compound & symmetry & theory & result & experiment \\
\hline
Hf₂InC & R3̄m, no. 166 & r2SCAN & energy above hull 27 meV/atom; cohesive energy 6.48 eV/atom; states at Fermi level 0.23 per eV per atom; unenhanced Sommerfeld coefficient 2.16 mJ/(mol K²); density 11.43 g/cm³; formation energy with spin-orbit coupling -0.796 eV/atom & Hf2InC (211 MAX phase, P63/mmc): Sommerfeld coefficient = 3.4 mJ/(mol K²) (low-temperature heat capacity); Hf2InC (P63/mmc): density = 11.57 g/cm³ (theoretical density from lattice parameters) \\
ZrCu₈In₃ & P3m1, no. 156 & r2SCAN & energy above hull 21 meV/atom; cohesive energy 3.77 eV/atom; states at Fermi level 0.32 per eV per atom; unenhanced Sommerfeld coefficient 9.1 mJ/(mol K²); density 8.92 g/cm³ & - \\